r2SCAN+rVV10 with HSE06 band edges gives the C2/c Al2Ge2O7 (11-1)/F-43m AlP (110) heterojunction a valence offset (film less substrate) of -3.00 eV and a conduction offset (film less substrate) of 0.40 eV.

r2SCAN+rVV10 predicts that C22H32N4O4 in P-1 has an electrons per atom (filled shells, C 2p) of 2.8, a band centre from the valence band top (filled shells, C 2p) of -5.24 eV, an electrons per atom (filled shells, H 1s) of 0.6, a band centre from the valence band top (filled shells, H 1s) of -6.00 eV, an electrons per atom (filled shells, O 2p) of 4.7 and a band centre from the valence band top (filled shells, O 2p) of -4.22 eV.